First-principles data

Compound & Symmetry & Method & Result \\
\hline
LaCuSbO & P4/nmm, no. 129 & r²SCAN & interband ε$_{2}$ at 3 eV 11; interband ε$_{2}$ at 5 eV 6.8 \\
NbCuSi$_{2}$ & P4/nmm, no. 129 & r²SCAN & interband ε$_{2}$ at 3 eV 21; interband ε$_{2}$ at 5 eV 17 \\
Sc$_{4}$Pb$_{2}$N & I4/mmm, no. 139 & r²SCAN & interband ε$_{2}$ at 3 eV 12; interband ε$_{2}$ at 5 eV 11 \\
Y$_{3}$Rh$_{2}$Cu & P4/mmm, no. 123 & r²SCAN & interband ε$_{2}$ at 0.5 eV 49; interband ε$_{2}$ at 0.75 eV 35; interband ε$_{2}$ at 1 eV 30; interband ε$_{2}$ at 1.25 eV 22; interband ε$_{2}$ at 1.5 eV 16; interband ε$_{2}$ at 2 eV 9.9 \\
Sr$_{2}$LaGaO & P4/mmm, no. 123 & r2SCAN+rVV10 & interband ε$_{2}$ at 3 eV 7.3; interband ε$_{2}$ at 5 eV 4.7 \\
LiFe$_{6}$Ge$_{5}$ & R-3m, no. 166 & r²SCAN & interband ε$_{2}$ at 0.5 eV 65; interband ε$_{2}$ at 0.75 eV 48; interband ε$_{2}$ at 1 eV 36; interband ε$_{2}$ at 1.25 eV 29; interband ε$_{2}$ at 1.5 eV 28; interband ε$_{2}$ at 2 eV 22 \\
Ti$_{8}$ON$_{4}$ & P-4m2, no. 115 & r²SCAN & interband ε$_{2}$ at 3 eV 12; interband ε$_{2}$ at 5 eV 8.1 \\
Pd$_{2}$PtAg$_{6}$ & C2/m, no. 12 & r²SCAN & interband ε$_{2}$ at 0.5 eV 87; interband ε$_{2}$ at 0.75 eV 34; interband ε$_{2}$ at 1 eV 19; interband ε$_{2}$ at 1.25 eV 16; interband ε$_{2}$ at 1.5 eV 16; interband ε$_{2}$ at 2 eV 15 \\